Computed values

compound & space group & case & method & remark & result \\
\hline
NaCl-type tin arsenide(110) & - & 8.1 Å film & DFT-LDA & doubtful: it includes the strain energy of another functional's geometry & specific surface energy 0.77 J/m^2 \\
Be2SiS4 & I-42m & - & HSE06 hybrid DFT & - & computed band gap 3.78 eV \\
Ba3In2O6 & I4/mmm & -2.4% biaxial strain in the (001) plane, other dimensions held & r2SCAN meta-GGA & - & threshold energy for strong absorption (10 per micrometer) 4.275 eV; index of refraction at 589 nm 2.210; extinction coefficient at 589 nm 0.004; index of refraction at 193 nm 2.394; extinction coefficient at 193 nm 0.721 \\
KNdSiS$_{4}$ & #4 & - & r2SCAN+rVV10 and r2SCAN & - & α$_{e}$ 3.27; electron-polaron binding energy E$_{b}$ 97 meV; effective mass of the electron polaron 3.3 m_e; effective longitudinal optical phonon frequency 28 meV \\
NbSiSb & #129 & holes & HSE06 + spin-orbit coupling & - & 300 K Seebeck coefficient when doped to 1e+18 carriers per cubic centimeter -9 μV K⁻¹; 300 K Seebeck coefficient when doped to 1e+19 carriers per cubic centimeter -9 μV K⁻¹ \\
Cu3Au-type NbIr$_{3}$ & - & - & r2SCAN-L & - & enthalpy of formation -0.63 eV per atom \\
LaRh2GaSn & P4/nmm & - & r2SCAN meta-GGA & - & occupation n_4s per Ga atom 1.1; occupied Ga 4s band centre relative to E$_{F}$ -6.74 eV; occupation n_4p per Ga atom 1.9; occupied Ga 4p band centre relative to E$_{F}$ -3.01 eV; occupation n_5s per Sn atom 1.3; occupied Sn 5s band centre relative to E$_{F}$ -8.07 eV \\
Sn(PO4)F & C2/c & - & HSE06 hybrid DFT & - & computed band gap 5.05 eV \\
CePtIn$_{4}$ & #63 & - & r2SCAN meta-GGA & - & Bader partial charge averaged over Ce sites 1.40 e; Bader partial charge averaged over Pt sites -1.48 e; Bader partial charge averaged over In sites 0.02 e \\
Zr$_{3}$O$_{3}$N$_{2}$ & #8 & small electron polaron & r2SCAN meta-GGA & no self-trapped carrier was found & trapping energy 0.00 eV \\
Ca$_{2}$CdZnSe$_{4}$ & #160 & - & MS-PBEl & - & electron effective mass m* 0.17 m_e \\
Cr(BF$_{4}$)F & #15 & - & r2SCAN+U & - & enthalpy of formation -2.91 eV per atom \\